Simulation summary

Within r2SCAN+SOC, LaPI [C2/m, no. 12] is found to have a spin-splitting energy ΔE (VB) of 0.00 meV, a spin-splitting parameter α of the valence band of 0.00 eV Å, a spin-orbit-induced spin splitting in the conduction band of 0.00 meV and a spin-splitting coefficient α_CB of 0.00 eV Å.
ScLi3Br6 [C2, no. 5] was studied in r2SCAN+SOC, where its spin-splitting energy ΔE (VB) equals 0.00 meV, its spin-splitting parameter α of the valence band equals 0.06 eV Å and its spin-orbit-induced spin splitting in the conduction band equals 0.00 meV.
InNaFr2Br6 [Fm-3m, no. 225] was studied in r2SCAN+SOC, where its spin-splitting energy ΔE (VB) equals 0.00 meV, its spin-splitting parameter α of the valence band equals 0.00 eV Å, its spin-orbit-induced spin splitting in the conduction band equals 0.00 meV and its spin-splitting coefficient α_CB equals 0.00 eV Å.
Within r2SCAN+SOC, α-Rb2Te is found to have a spin-splitting energy ΔE (VB) of 0.00 meV, a spin-splitting parameter α of the valence band of 0.00 eV Å, a spin-orbit-induced spin splitting in the conduction band of 0.00 meV and a spin-splitting coefficient α_CB of 0.00 eV Å.
C10H24Ga2I6P2 [P-1, no. 2] was studied in r2SCAN+SOC, where its spin-splitting energy ΔE (VB) equals 0.00 meV, its spin-splitting parameter α of the valence band equals 0.00 eV Å, its spin-orbit-induced spin splitting in the conduction band equals 0.00 meV and its spin-splitting coefficient α_CB equals 0.00 eV Å.
Ga2Ba3O6 [I4/mmm, no. 139] was studied in r2SCAN+SOC, where its spin-splitting energy ΔE (VB) equals 0.00 meV, its spin-splitting parameter α of the valence band equals 0.00 eV Å, its spin-orbit-induced spin splitting in the conduction band equals 0.00 meV and its spin-splitting coefficient α_CB equals 0.00 eV Å.
ScCsTeSe [R3m, no. 160] was studied in r2SCAN+SOC, where its spin-splitting energy ΔE (VB) equals 1 meV and its spin-orbit-induced spin splitting in the conduction band equals 0.00 meV.
C12H22CdCl2N4S2 [P-1, no. 2] was studied in r2SCAN+SOC, where its spin-splitting energy ΔE (VB) equals 0.00 meV, its spin-splitting parameter α of the valence band equals 0.00 eV Å, its spin-orbit-induced spin splitting in the conduction band equals 0.00 meV and its spin-splitting coefficient α_CB equals 0.00 eV Å.
Within r2SCAN+SOC, ThAgRbCl6 [P-31c, no. 163] is found to have a spin-splitting energy ΔE (VB) of 0.00 meV, a spin-splitting parameter α of the valence band of 0.00 eV Å, a spin-orbit-induced spin splitting in the conduction band of 0.00 meV and a spin-splitting coefficient α_CB of 0.00 eV Å.
Within r2SCAN+SOC, GaCd2LiO4 [I-4, no. 82] is found to have a spin-splitting energy ΔE (VB) of 0.00 meV and a spin-orbit-induced spin splitting in the conduction band of 0.00 meV.
Within r2SCAN+SOC, AlCa2GeAs [P2_1/m, no. 11] is found to have a spin-splitting energy ΔE (VB) of 0.00 meV, a spin-splitting parameter α of the valence band of 0.00 eV Å, a spin-orbit-induced spin splitting in the conduction band of 0.00 meV and a spin-splitting coefficient α_CB of 0.00 eV Å.
Within r2SCAN+SOC, MoLa6O12 [R-3, no. 148] is found to have a spin-splitting energy ΔE (VB) of 0.00 meV, a spin-splitting parameter α of the valence band of 0.00 eV Å, a spin-orbit-induced spin splitting in the conduction band of 0.00 meV and a spin-splitting coefficient α_CB of 0.00 eV Å.
Within r2SCAN+SOC, BiLaCs2Se4 [P2/m, no. 10] is found to have a spin-splitting energy ΔE (VB) of 0.00 meV, a spin-splitting parameter α of the valence band of 0.00 eV Å, a spin-orbit-induced spin splitting in the conduction band of 0.00 meV and a spin-splitting coefficient α_CB of 0.00 eV Å.
Within r2SCAN+SOC, CsPO2S [P-1, no. 2] is found to have a spin-splitting energy ΔE (VB) of 0.00 meV, a spin-splitting parameter α of the valence band of 0.00 eV Å, a spin-orbit-induced spin splitting in the conduction band of 0.00 meV and a spin-splitting coefficient α_CB of 0.00 eV Å.
LiSrBrCl2 [P21/m] was studied in r2SCAN+SOC, where its spin-splitting energy ΔE (VB) equals 0.00 meV, its spin-splitting parameter α of the valence band equals 0.00 eV Å, its spin-orbit-induced spin splitting in the conduction band equals 0.00 meV and its spin-splitting coefficient α_CB equals 0.00 eV Å.
Within r2SCAN+SOC, AcCa2NaO4 [I4/mmm, no. 139] is found to have a spin-splitting energy ΔE (VB) of 0.00 meV, a spin-splitting parameter α of the valence band of 0.00 eV Å, a spin-orbit-induced spin splitting in the conduction band of 0.00 meV and a spin-splitting coefficient α_CB of 0.00 eV Å.
Ba2PN3 [Cmcm, no. 63] was studied in r2SCAN+SOC, where its spin-splitting energy ΔE (VB) equals 0.00 meV, its spin-splitting parameter α of the valence band equals 0.00 eV Å, its spin-orbit-induced spin splitting in the conduction band equals 0.00 meV and its spin-splitting coefficient α_CB equals 0.00 eV Å.
Within r2SCAN+SOC, NbLiO2 [P6_3/mmc, no. 194] is found to have a spin-splitting energy ΔE (VB) of 0.00 meV, a spin-splitting parameter α of the valence band of 0.00 eV Å, a spin-orbit-induced spin splitting in the conduction band of 0.00 meV and a spin-splitting coefficient α_CB of 0.00 eV Å.
Within r2SCAN+SOC, Ba2YAlS5 [Cmc21] is found to have a spin-splitting energy ΔE (VB) of 0.00 meV and a spin-orbit-induced spin splitting in the conduction band of 0.00 meV.
Within r2SCAN+SOC, RbGa3Cl8 [C2/m] is found to have a spin-splitting energy ΔE (VB) of 0.00 meV, a spin-splitting parameter α of the valence band of 0.00 eV Å, a spin-orbit-induced spin splitting in the conduction band of 0.00 meV and a spin-splitting coefficient α_CB of 0.00 eV Å.
Zn2SrBr6 [C2/c, no. 15] was studied in r2SCAN+SOC, where its spin-splitting energy ΔE (VB) equals 0.00 meV, its spin-splitting parameter α of the valence band equals 0.00 eV Å, its spin-orbit-induced spin splitting in the conduction band equals 0.00 meV and its spin-splitting coefficient α_CB equals 0.00 eV Å.
Within r2SCAN+SOC, Ba5P2O2 [Ima2, no. 46] is found to have a spin-splitting energy ΔE (VB) of 3 meV and a spin-orbit-induced spin splitting in the conduction band of 0.00 meV.
Na3Ag5Br8 [R-3m] was studied in r2SCAN+SOC, where its spin-splitting energy ΔE (VB) equals 0.00 meV, its spin-splitting parameter α of the valence band equals 0.00 eV Å, its spin-orbit-induced spin splitting in the conduction band equals 0.00 meV and its spin-splitting coefficient α_CB equals 0.00 eV Å.
Within r2SCAN+SOC, CuAlSnS4 [Imma] is found to have a spin-splitting energy ΔE (VB) of 0.00 meV, a spin-splitting parameter α of the valence band of 0.00 eV Å, a spin-orbit-induced spin splitting in the conduction band of 0.00 meV and a spin-splitting coefficient α_CB of 0.00 eV Å.